{"formula": "NaNiPS4", "sg": "I4/mcm", "xc": "DFT-r2SCAN", "magnetic moment per atom [μB per atom]": 0.00}
{"formula": "Al3Mg2MoS8", "sg": "R-3m", "xc": "DFT-r2SCAN", "closest Al–S contact distance [Å]": 2.43, "closest Mg–S contact distance [Å]": 2.43, "closest Mo–S contact distance [Å]": 2.50}
{"formula": "AlGa2NSb2", "sg": "Imm2", "xc": "PET-OMat-S (machine-learned potential)", "lowest optical-branch frequency at the BZ center (negative for an imaginary mode) [cm⁻¹]": 53.96}
{"formula": "InRh3Zn2", "sg": "P4/mmm", "xc": "PBEsol+SOC", "density of states within about 0.2 eV of the Fermi energy [states/eV per atom]": 0.427}
{"formula": "4M-FSeY", "xc": "DFT-r2SCAN", "Pugh's ratio B/G": 2.46, "speed of longitudinal sound waves [km s⁻¹]": 4.86, "vt [km s⁻¹]": 2.49, "average elastic wave velocity vm [km s⁻¹]": 2.79, "Debye temperature [K]": 299, "minimum lattice contribution to the thermal conductivity [W/m·K]": 0.71}
{"formula": "K2Pb2O3", "sg": "I213", "case": "Bi substituting for Pb, 1 in 8", "xc": "DFT-HSE06", "remark": "doubtful", "M_tot per cell [Bohr magnetons]": 1}
{"formula": "Ce3InK4S8", "sg": "R-3m", "xc": "r2SCAN+rVV10", "intraband plasma frequency [eV]": 0.82, "rms band velocity at the Fermi level [×10⁵ m/s]": 1.42, "bulk resistivity × electron mean free path [×10⁻¹⁶ Ω m²]": 244, "lowest free-carrier plasma energy [eV]": 0.36, "plasma frequency along the direction where it is highest [eV]": 0.97, "resistivity–mean free path product along the best axis [×10⁻¹⁶ Ω m²]": 177}
{"formula": "AgTiZn6", "sg": "P4/mmm", "xc": "DFT (LDA)", "calculated electronic band gap [eV]": 0.00}